First-principles data

Compound & Space group & Method & Width of hyperbolic range [eV] & Mean interband ε2 from 800 to 2500 nm \\
\hline
monoclinic AgMg$_8$Zn$_2$ & C2/m & r2SCAN & 0.00 & 60 \\
tetragonal CoIr$_3$Si$_4$Y$_2$ & P$\bar{4}$m2 & r2SCAN & 0.00 & 38 \\
orthorhombic CaPd$_3$Sb & Imma & r2SCAN & 0.00 & 29 \\
monoclinic Nb$_4$TaZr & C2/m & r2SCAN & 0.00 & 40 \\
orthorhombic Ga$_2$MgZn$_6$ & Immm & r2SCAN & 0.00 & 94 \\
monoclinic C$_4$NbSc$_5$ & C2/m & r2SCAN & 0.00 & 24 \\
CaNi4As2 & R-3m & r2SCAN & 0.06 & 30 \\
monoclinic Ag$_5$Ga$_4$Zn & C2/m & r2SCAN & 0.00 & 51 \\
rhombohedral Ba$_2$LaRh$_9$ & R$\bar{3}$m & r2SCAN & 0.00 & 52 \\
rhombohedral GaIrSnSr & R3m & r2SCAN & 0.00 & 19 \\
orthorhombic Au$_4$NbTa & Cmmm & r2SCAN & 0.00 & 33 \\